formula, symmetry, theory, remark, result
monoclinic Zn3CdS3Te, "Cm, No. 8", OFR2, -, volume of the unit cell 361.1 Å³; number of formula units Z 2
rhombohedral InTiSc2O6, "R3, No. 146", r²SCAN, -, "volume of the unit cell (hexagonal axes, 30 atoms) 353.5 Å³; volume per atom 11.78 Å³"
orthorhombic ordered InBr0.5I0.5, "Amm2, No. 38", PET-MAD-S 1.6 (machine-learned potential), -, volume of the unit cell 279.3 Å³; number of atoms in the cell 8
monoclinic TiRaN2, "P2_1/c, No. 14", r2SCAN+rVV10, -, volume of the unit cell (16 atoms) 296.5 Å³
BaAl4, I4/mmm, GGA-PBEsol, -, volume of the unit cell 229.1 Å³; number of formula units Z 2
nantokite (CuCl), -, r2SCAN+D3, -, volume of the unit cell (Z = 4) 150.7 Å³
YScIn2N4, Pm, PET-OMAD-S (machine-learned potential), -, volume of the unit cell (Z = 2) 202.3 Å³
Lu4ScTl5, P4/mmm, r²SCAN, -, volume of the unit cell 249.3 Å³; number of atoms in the cell 10; volume per atom 24.93 Å³
tetragonal Zn3BeTe4, "P-4m2, No. 115", r²SCAN, -, volume of the unit cell 216.3 Å³; number of atoms in the cell 8
orthorhombic ordered W0.5Mo0.5S2, "Pmma, No. 51", GFN1-xTB (tight binding), doubtful: it relaxed to a cell whose proportions differ from the given one's by over 8%, volume of the unit cell (12 atoms) 207.9 Å³; volume per atom 17.33 Å³
CuAgI2, P-4m2, vdW-DF, -, volume of the unit cell (4 atoms) 141.4 Å³; volume per atom 35.35 Å³
monoclinic ordered Ga0.2In0.8As, "Cm, No. 8", PET-MAD-S 1.6 (machine-learned potential), -, volume of the unit cell (20 atoms) 544.8 Å³